Calculated properties

HISS+SOC gives VCoSi [R-3m] a theoretical VBM–CBM gap of 0.75 eV.

In the lab, Cu3SbS3 (phase not stated) shows a band gap of 1.83 eV (approximate value). HSE06+D3 predicts that Cu3SbS3 [Pnma] has a theoretical VBM–CBM gap of 1.74 eV.